Within PET-OMat-S+D3(BJ) (machine-learned potential), rhombohedral BiSbTe3 (R3m) is found to have a unit cell volume (hexagonal axes, Z = 3) of 493.7 Å³.

Within GFN1-xTB (tight binding), MoW2S4Se2 (P-3m1) is found to have a unit cell volume (Z = 1) of 154.5 Å³ and a volume per atom of 17.17 Å³.

Within DFT (LDA), InN (P-6m2) is found to have a unit cell volume of 25.93 Å³ and a number of atoms in the cell of 2.

cubic CdLi6Cl8 (Fm-3m) was studied in DFT-r2SCAN, where its unit cell volume (60 atoms) equals 1119 Å³ and its volume per atom equals 18.64 Å³.

Within DFT-r2SCAN, tetragonal Ir3Fe (P4/mmm) is found to have a unit cell volume of 55.13 Å³, a number of atoms in the cell of 4 and a volume per atom of 13.78 Å³.

SrTiH4 (R-3m) was studied in DFT-r2SCAN, where its unit cell volume (hexagonal axes, Z = 3) equals 192.5 Å³.

Within r²SCAN+rVV10, Cs2PtZn (P-3m1) is found to have a unit cell volume of 147.4 Å³, a number of formula units Z of 1 and a volume per atom of 36.85 Å³.

Within r²SCAN+rVV10, cubic BiNaFr2I6 (Fm-3m) is found to have a unit cell volume (40 atoms) of 1829 Å³ and a volume per atom of 45.73 Å³.